When Cu2HgGeTe3S [Cm] is calculated with r²SCAN + spin-orbit coupling (remark: The undoped crystal's own electrons and holes change the coefficient by 10 μV/K or more up to 10²⁰ per cm³ at 300 K, up to 10²⁰ at 600 K and up to 10²⁰ at 900 K, and the second set's often at heavier doping and lower temperature too. Those values, of which some even have their sign reversed, hang on the overlap, and on giving electrons and holes the same relaxation time. r2SCAN can close a real gap. HSE06 gives these bands a gap of 0.27 eV), the ratio of electrical conductivity to relaxation time at room temperature without doping is 4.2 ×10¹⁸ per Ω m s, the ratio of electrical conductivity to relaxation time at 600 K without doping is 5.7 ×10¹⁸ per Ω m s and the ratio of electrical conductivity to relaxation time at 900 K without doping is 8.2 ×10¹⁸ per Ω m s.